According to hybrid DFT (HSE06), Ag1 Cl3 Na2 [Immm] (biaxial ε∥ = -2%, (001) plane) has a calculated direct band gap of 4.607 eV, a strain energy of 2.753 meV atom⁻¹ and a half-trace of the in-plane stress tensor (compression negative) of -1.000 GPa.
At the hybrid DFT (HSE06) level, C2 F6 Mg1 O6 S2 [R-3] shows a calculated Eg of 9.0 eV.
According to DFT (r2SCAN), Hf2MnGa3 [P63/mmc] has a PDOS(EF) of hafnium 5d orbitals per eV per atom of Hf of 0.80, a PDOS(EF) of manganese 3d orbitals per eV per atom of Mn of 0.60, a PDOS(EF) of gallium 4s orbitals per eV per atom of Ga of 0.019 and a PDOS(EF) of gallium 4p orbitals per eV per atom of Ga of 0.10.
At the DFT (r2SCAN) level, As4 Ni1 Pd3 Ti3 [Pm] shows an elastic constant C11 of 180 GPa, an elastic constant C12 of 105 GPa, an elastic constant C13 of 98.0 GPa, an elastic constant C22 of 196 GPa, an elastic constant C23 of 119 GPa and an elastic constant C33 of 255 GPa.
According to DFT (PBEsol), Zn substituting for Cd (site 2 of 6) in Cd1 O1 [P3m1] (1/24 substitution) has an energy of substitution of -0.7 eV.
At the DFT (r2SCAN) level, Mg6Ir2Au [P-3m1] shows a hyperbolic window width of 0.00 eV and a mean imaginary part of the interband dielectric function from 800 to 2500 nm of 41.
According to PET-MAD-S 1.6 (machine-learned potential), Cs1 F6 In1 Zr1 [C2] has a minimum optical phonon frequency ω_min at the Γ point (imaginary modes negative) of -42.64 1/cm.
At the DFT (r2SCAN) level, Nd2 Ni1 O4 [P42/ncm] shows a D_calc of 7.47 g/cm3 and an energy above the lowest-energy combination of other phases of 13 meV atom⁻¹.
According to DFT (r2SCAN), Ba3In2Si4 [C2/m] has a ratio of absorption cross-section to particle volume for a small sphere suspended in water at wavelengths of 400 to 700 nm of 10 μm²/μm³ and a ratio of absorption cross-section to particle volume for a small sphere suspended in water at wavelengths of 700 to 1350 nm of 3.8 μm²/μm³.
At the MACE-MPA-0 (machine-learned potential) level, Cl3 Cs2 Tl1 [Immm] shows a Voigt–Reuss–Hill shear modulus of 5.91 GPa, a VRH Young's modulus of 15.53 GPa, a polycrystalline Poisson's ratio ν (Hill average) of 0.314, a vL (polycrystal) of 2.357 km s⁻¹, a S-wave velocity of the polycrystalline material of 1.227 km s⁻¹ and a Debye characteristic temperature from elastic data of 118.9 K.
At the hybrid DFT (HSE06) level, Ni2 Zn1 Zr1 [P4/mmm] (with the lattice vectors of MgZrNi2) shows a minimum optical phonon frequency ω_min at the Γ point (imaginary modes negative) of 100.7 1/cm.
According to hybrid DFT (HSE06), Mg substituting for La in Ag1 La1 O1 S1 [P4/nmm] (remark: The perfect crystal gains by a distortion that a defect or a carrier set off in another calculation, so it is probably unstable at 0 K, and these numbers are for the undistorted form) has an E(-1/0) - E_VBM of 0.02 eV and an E_CBM - E(-1/0) of 2.35 eV.
According to HISS+SOC, Ru1 Se1 Te1 [P21/c] has a calculated direct band gap of 2.212 eV and a reciprocal of the direction-averaged inverse hole effective mass of 0.421 mₑ.
At the DFT (r2SCAN) level, Cr3 Ga2 V3 [R32] shows a plasma frequency of 2.48 eV, a r.m.s. Fermi speed of 2.69 ×10⁵ m/s, a ρ0λ product of 23.2 ×10⁻¹⁶ Ω m², a min. plasma freq. of 2.17 eV, a ħω_p (max) of 2.63 eV and an electrical resistivity times electron mean free path (ρ·λ) for transport along the best axis of 21.8 ×10⁻¹⁶ Ω m².
At the DFT (r2SCAN) level, Ba2 Cu1 O3 [Immm] shows a s11(0 K) of 9.92 1/TPa, a s22(0 K) of 8.88 1/TPa, a s33(0 K) of 8.49 1/TPa, a s12(0 K) of -2.65 1/TPa, a s13(0 K) of -2.84 1/TPa and a s23(0 K) of -2.51 1/TPa.
According to DFT (r2SCAN), Ca4 F4 O1 S1 [C2/m] has an εs of 25.
At the r2SCAN+rVV10 level, C18H36Cl4N8O6Pt [P-1] shows a mean Bader charge on nitrogen atoms of -0.95 e, a mean Bader charge on hydrogen atoms of 0.12 e, a mean Bader charge on platinum atoms of 1.23 e, a mean Bader charge on carbon atoms of 0.53 e, a mean Bader charge on oxygen atoms of -0.95 e and a mean Bader charge on chlorine atoms of -0.45 e.
According to r2SCAN with HSE06 band edges, P on C's site in MgB12C2 [Imma] (in the growth that favours it most) has a formation energy (EF = Eg/2) of 0.82 eV.
According to DFT (r2SCAN), Co1 Ni8 Sc3 [R3m] has an incompressibility of 161 GPa.
At the DFT (r2SCAN) level, Nb1 O6 Tl1 W1 [Imma] shows a calculated smallest direct gap of 3.35 eV and a bandgap calculated with spin–orbit coupling (SOC) of 3.10 eV.
At the rVV10 level, a 2D sheet of 1T-VBr2 (2-layer) (remark: not the ground state) shows a cleaving energy of 0.3 J m⁻².
At the DFT (r2SCAN) level, TaPd2Ge3 [Pmn21] shows a V/N of 17 Å3/atom.
At the DFT (r2SCAN) level, Cs1 F6 Li1 Pb1 [P312] shows a size of the Li NMR quadrupolar coupling CQ of 0.046 MHz, a highest Li NQR frequency of 0.023 MHz, a principal component of the electric field gradient at the lead site of 3.83 ×10²¹ V/m², an EFG asymmetry parameter η at the Pb site of 0.00, a principal component of the electric field gradient at the fluorine site of 12.7 ×10²¹ V/m² and an EFG asymmetry parameter η at the F site of 0.11.
At the DFT (r2SCAN) level, CuSn(PO4)2 [P21/m] shows an energy separation to the next valence band of the same spin of 0.00 eV.